DFT results

With DFT (r2SCAN), we obtain for intermetallic Sr3Au9Ga2 (Immm, no. 71) a 5d orbital population per Au atom (occupied states) of 9.8, an Au 5d-band center vs. E_F (occupied states) of -4.50 eV, a 4s orbital population per Ga atom (occupied states) of 1.6, a Ga 4s-band center vs. E_F (occupied states) of -6.21 eV, a 4p orbital population per Ga atom (occupied states) of 2.5 and a Ga 4p-band center vs. E_F (occupied states) of -3.52 eV.

Calculations on V2CrSi6 (C222) with DFT (r2SCAN) yield a slope of ln(magnetic moment) vs. ln(volume) of 2.42 and a bulk modulus of 185 GPa.

With r2SCAN+U, we obtain for Ce2I3Cl2 (C2/m) an energy above the hull (EAH) of 15 meV atom⁻¹ and a mass per unit volume of 4.77 g/cm^3.

Calculations on CsMgInF6 (cesium magnesium indium fluoride) (Imma, no. 74) with DFT (r2SCAN) yield a cesium electric field gradient (V_zz) of -1.77 ×10²¹ V/m², an asymmetry parameter η of the Cs EFG tensor of 0.02, an unsigned quadrupole coupling constant (QCC) of Cs of 0.147 MHz, a frequency of the uppermost Cs NQR line of 0.032 MHz, a magnesium electric field gradient (V_zz) of -1.55 ×10²¹ V/m² and an asymmetry parameter η of the Mg EFG tensor of 0.02.

With r2SCAN+rVV10 with HSE06 band edges, we obtain for I vacancy in rhombohedral SbI3 (R-3) (in equilibrium with the phases into which the crystal would decompose) a formation energy at the VBM for charge state +1 of -0.14 eV and a formation energy at the VBM for charge state -1 of 2.33 eV.

With DFT (r2SCAN), we obtain for the (011) surface of VAu2 (Immm) (ending in half a plane of V over Au) a γ_surf of 1.76 J m-2.

With r2SCAN+rVV10, we obtain for intermetallic CsMnBi (P4/nmm, no. 129) a net spin moment of 0.00 μ_B/atom.

With DFT (r2SCAN), we obtain for ordered Mg0.5Cd0.5S (R-3m, no. 166) a formation energy per atom of -1.18 eV/atom.

Calculations on K3CeHo2S6 (potassium cerium holmium sulfide) (C2/m, no. 12) with hybrid DFT (HSE06) (remark: 4f levels left out) yield a calculated energy gap of 2.94 eV.

With PBE0, we obtain for B on Mg's site next to Ti on Mg's site in MgO (Fm-3m) (remark: B_Mg–Ti_Mg(-2) has rearranged away from the named sites; the host may rearrange around B_Mg–Ti_Mg(-2); some electrons of B_Mg–Ti_Mg(-2) may be the host's own; B_Mg–Ti_Mg can rearrange into a lower defect; some electrons of B_Mg(-2) may be the host's own) a pairing energy (energy cost of separating the pair) for (B_Mg-Ti_Mg)^{2-} from B_Mg^{2-} + Ti_Mg^{0} of 1.27 eV.

Calculations on SrNiSi (P21/c) with DFT (r2SCAN) yield a strontium electric field gradient (V_zz) of -2.94 ×10²¹ V/m², an asymmetry parameter η of the Sr EFG tensor of 0.14, an unsigned quadrupole coupling constant (QCC) of Sr of 21.7 MHz, a frequency of the uppermost Sr NQR line of 3.60 MHz, a nickel electric field gradient (V_zz) of -2.25 ×10²¹ V/m² and an asymmetry parameter η of the Ni EFG tensor of 0.55.

Calculations on intermetallic SrAgBi (P63mc, no. 186) (at the lattice parameters of CaAgBi) with DFT (PBEsol) yield a lowest zone-centre optic mode frequency (negative when imaginary) of 68.29 cm⁻¹.

Calculations on NaErSe2 (R-3m) with DFT (r2SCAN) yield an electron–LO-phonon coupling constant α_e of 1.85, a polaron binding energy for electrons of 50 meV, an electron polaron effective mass of 0.75 m₀, a hole Fröhlich coupling constant of 2.04, an E_b (hole polaron) of 56 meV and a hole polaron effective mass of 1.1 m₀.

With DFT (r2SCAN), we obtain for Pd9Sb2Te (P4/mmm) a shortest Pd–Sb distance of 2.77 Å, a shortest Pd–Pd bond length of 2.81 Å and a shortest Pd–Te distance of 2.84 Å.

With DFT (r2SCAN), we obtain for KEu2CuS6 (potassium europium copper sulfide) (Fddd, no. 70) a Pugh ratio (K/G) of 1.81, a P-wave velocity V_P of 3.30 km s⁻¹, a transverse sound velocity of 1.86 km s⁻¹, an average sound velocity of 2.07 km s⁻¹, a Debye temp. of 213 K and a minimum lattice thermal conductivity of 0.47 W/mK.

With DFT (r2SCAN), we obtain for half-Heusler ScPdSb a relative energy of the PbFCl-type structure of 137 meV atom⁻¹.

Calculations on Rb3TlF6 (rubidium thallium fluoride) (I4/mmm, no. 139) with DFT (r2SCAN) yield an average net Bader charge per Rb atom of 0.92 e, an average net Bader charge per Tl atom of 1.90 e and an average net Bader charge per F atom of -0.78 e.

With DFT (r2SCAN), we obtain for In2Ti2O7 (C2/m) (remark: without LO-TO splitting) a highest phonon wavenumber at q = 0 (without LO–TO splitting) of 881 cm⁻¹.

Calculations on a Rb2PtC2 (10-10) [P-3m1]/molybdenum disulfide (0001) [P63/mmc] heterostructure with r2SCAN+rVV10 with HSE06 band edges yield a valence-band edge of Rb2PtC2 above that of MoS2 of 1.32 eV and a conduction-band edge of Rb2PtC2 above that of MoS2 of 1.36 eV.

Calculations on intermetallic NiCu2 (I4/mmm, no. 139) (-2.4% strain applied along the [110] axis) with DFT (r2SCAN) yield a density of states within about 0.2 eV of the Fermi energy of 0.591 states/eV per atom, a mean magnitude of the group velocity on the Fermi surface of 5.031 10⁵ m/s, a strain energy per atom of 1.691 meV atom⁻¹ and an applied uniaxial stress (σ > 0 for tension) of -2.056 GPa.

With hybrid DFT (HSE06), we obtain for PbSnTe2 (lead tin telluride) (P-1, no. 2) a calculated energy gap of 0.56 eV.

With DFT (r2SCAN), we obtain for Mg2Pd9Sn (I4mm) an average imaginary part of the interband relative permittivity (800–2500 nm) of 51.

With r2SCAN+rVV10, we obtain for C10H3Br2Cl2IN2 (P1, no. 1) an average net Bader charge per C atom of 0.25 e, an average net Bader charge per H atom of 0.10 e, an average net Bader charge per N atom of -1.28 e, an average net Bader charge per I atom of 0.23 e, an average net Bader charge per Br atom of -0.03 e and an average net Bader charge per Cl atom of -0.22 e.

Calculations on Cs4SeS (P4/mmm) with r2SCAN+rVV10 yield a shear modulus μ of 5.5 GPa, an E-modulus of 14.8 GPa, a Poisson's coefficient ν of 0.34, a mass per unit volume of 3.86 g/cm^3, a bulk modulus of 15.6 GPa and an elastic anisotropy (universal index) of 0.27.

Calculations on Ca2MnVO4 (calcium manganese vanadium oxide) (P2/m, no. 10) with r2SCAN+U yield a formation energy per atom of -2.66 eV/atom.

With r2SCAN+rVV10, we obtain for C13H8N3O7Re (P-1, no. 2) a 5d orbital population per Re atom (occupied states) of 5.7, an occupied Re 5d band center relative to the valence band maximum of -2.09 eV, a 2p orbital population per C atom (occupied states) of 2.4, an occupied C 2p band center relative to the valence band maximum of -5.63 eV, a 2p orbital population per O atom (occupied states) of 4.6 and an occupied O 2p band center relative to the valence band maximum of -4.79 eV.

Calculations on ZrNbB4 (P6/mmm) with DFT (r2SCAN) yield an interband part of Im ε(ω) at a photon energy of 3 eV of 13 and an interband part of Im ε(ω) at a photon energy of 5 eV of 9.1.

With r2SCAN+rVV10, we obtain for amorphous Hf73Ti27 oxide (remark: a learned potential made the glass) a dens. of 8.17 g/cm^3.

With DFT (r2SCAN), we obtain for intermetallic La2CuGa3 (Fmmm, no. 69) an interband part of Im ε(ω) at a photon energy of 3 eV of 9.4 and an interband part of Im ε(ω) at a photon energy of 5 eV of 9.2.

With DFT-LDA, we obtain for CoGe (cobalt germanide) (P6/mmm, no. 191) a V/N of 13.1 Å³/atom.

With r2SCAN+rVV10, we obtain for PbCdIn2Cl6 (lead cadmium indium chloride) (P4mm, no. 99) a formation energy per atom of -1.18 eV/atom.

With DFT (r2SCAN), we obtain for Ni2S (nickel sulfide) (Cmc21, no. 36) an unscreened Drude plasma frequency ħω_p of 2.97 eV, a smallest principal value of unscreened ħω_p of 2.47 eV, a lowest bulk plasmon energy of 21.65 eV, a fraction of incident sunlight absorbed by an opaque specimen of 49 %, a T_lum (film thickness 10 nm) of 27 % and an energy width ΔE of the hyperbolic window of 0.00 eV.